Calculated properties

1. Ag3Ni2F7 in Cm, start: HSE06: spin-polarised G0W0 from HSE06 (with PBE+U's spin-orbit coupling added) G0W0(HSE06) quasiparticle gap including SOC 4.57 eV, exchange splitting of the conduction band minimum from G0W0 on top of HSE06 including spin-orbit coupling 0.00 eV, separation between the CBM and the lowest empty d state in spin-orbit-corrected one-shot GW starting from HSE06 2.51 eV
2. spinel CoFe<sub>2</sub>O<sub>4</sub> in Fd-3m, start: HSE06: spin-polarised G0W0 from HSE06 (with PBE+U's spin-orbit coupling added) G0W0(HSE06) quasiparticle gap including SOC 2.33 eV, exchange splitting of the conduction band minimum from G0W0 on top of HSE06 including spin-orbit coupling 2.12 eV, separation between the CBM and the lowest empty d state in spin-orbit-corrected one-shot GW starting from HSE06 0.00 eV